DFT results

compound	symmetry	method	net moment [μB per atom]
SrMg2O3	Immm, orthorhombic	r2SCAN+rVV10	0.00
TlTaWMoSe6	P-6, hexagonal	r2SCAN+rVV10	0.00